Simulation summary

CsCdAuS2 (space group Cmme) by r²SCAN => theoretical band gap 2.60 eV [lab value: CsCdAuS2 (orthorhombic): band gap 3.06 eV]
Sr2RhPd3Bi4 (space group P-4m2) by r2SCAN+rVV10 => colour CIELAB (L*) 70, colour CIELAB (a*) 14, colour CIELAB (b*) 5, colour CIELAB (C*) 15
CaAlNbO5 (space group C2/c) by r²SCAN => electron mass (at 9° from c) 0.61 m_e, electron mass (at 9° from the normal to the bc plane) 3.2 m_e, electron mass (along b) 5.3 m_e
CsErCdTe3 (space group Cmcm), cadmium on the erbium site, in the growth that favours it most by r2SCAN+rVV10 with HSE06 band edges (remark: further charges may be stable) => formation energy with Fermi level at valence band top (charge +1) 1.09 eV, formation energy with Fermi level at valence band top (charge 0) 0.82 eV, formation energy with Fermi level at valence band top (charge -1) 1.22 eV
SrPd6Sb4 (space group P-6m2) by r²SCAN => states at the Fermi level 0.40 per eV per atom
copper antimony disulfide (space group P-1) by r2SCAN+rVV10 => field gradient Vzz (Cu) 8.20 ×10²¹ V/m², field gradient's asymmetry (Cu) 0.68, quadrupole coupling size (Cu) 43.6 MHz, highest NQR line (Cu) 23.4 MHz, field gradient Vzz (Sb) -20.7 ×10²¹ V/m², field gradient's asymmetry (Sb) 0.41
WSe3 (space group Pm-3m), +1.6% biaxial strain in the (001) plane by r²SCAN (remark: doubtful: the k-mesh, or the interpolation on it, may be too coarse; without LO-TO splitting) => highest zone-center phonon frequency 231 cm⁻¹
Na2Sb5O12 (space group R3) by r²SCAN => volume 13.6 Å³ per atom
La2SiO5 (010) with a CaF2 (111) overlayer by r2SCAN+rVV10 with HSE06 band edges => valence offset (film less substrate) -2.98 eV, conduction offset (film less substrate) 0.273 eV
TiFeGe (space group Pnma) by r²SCAN => density 6.83 g/cm³, cohesive energy 4.92 eV/atom, states at Fermi level 0.249 per eV per atom
CuNi3O4 (space group Cmmm) by r2SCAN+U => volume 9.3 Å³ per atom
Rb2USb3O12 (space group R-3m) by r²SCAN => resistivity times mean free path along worst axis 86.8 ×10⁻¹⁶ Ω m², spin polarisation of current -99 %
La2MgIr2 (space group P4/mbm) by r²SCAN => volume 23.6 Å³ per atom
tantalum pentafluoride (space group Pnma) by r2SCAN+rVV10 => formation energy -3.47 eV per atom [lab value: TaF5 (C2/m): formation enthalpy -3.285 eV/atom (298 K)]
BaVO3 (space group Pm-3m) by r2SCAN+U => formation energy -2.86 eV per atom
ordered InSi0.25Ge0.75P (space group Cm) by PET-MAD-S 1.6 (machine-learned potential) (remark: without LO-TO splitting) => highest zone-center phonon frequency 369 cm⁻¹